DFT results

crystal & theory & remark & static relative permittivity \\
\hline
amorphous Al63Hf16Zr16Si5 oxide & r2SCAN & a learned potential made the glass & 12.068 \\
non-crystalline Al$_{0.45}$W$_{0.32}$Hf$_{0.23}$O$_{2.1}$ & r2SCAN & a learned potential made the glass & 10.167 \\
non-crystalline Ge$_{0.32}$As$_{0.07}$Se$_{0.61}$ & r2SCAN & a learned potential made the glass & 10.196 \\
non-crystalline Ge$_{0.22}$As$_{0.29}$Sb$_{0.1}$Te$_{0.39}$ & r2SCAN & a learned potential made the glass & 25.298 \\
non-crystalline Al$_{0.55}$Zr$_{0.34}$Ba$_{0.11}$O$_{1.62}$ & r2SCAN & a learned potential made the glass & 13.8 \\
amorphous Si60Mg40 oxynitride with 44% N & r2SCAN & a learned potential made the glass & 8.491 \\
non-crystalline Ga$_{0.25}$Ge$_{0.28}$Te$_{0.14}$Se$_{0.33}$ & r2SCAN & a learned potential made the glass & 19.179 \\
non-crystalline Ta$_{0.39}$Zr$_{0.32}$Hf$_{0.29}$O$_{2.2}$ & r2SCAN & a learned potential made the glass & 19.669 \\
non-crystalline aluminum silicon yttrium oxynitride (Si/(Al+Si+Y) = 0.4, Y/(Al+Si+Y) = 0.2, N/(N+O) = 0.5) & r2SCAN & a learned potential made the glass & 10.9 \\
amorphous Ta73Ti22Bi5 oxide & r2SCAN & a learned potential made the glass & 20.944 \\
amorphous Hf79Zr15Ba6 oxide & r2SCAN & a learned potential made the glass & 19.280 \\